First-principles data

r²SCAN gives Ag2Zn3F8 in C2/m a calculated E$_{g}$^dir of 2.05 eV.

GGA-PBEsol gives Al5N2AsSb2 in R3m a ΔE$_{f}$ of -0.18 eV per atom.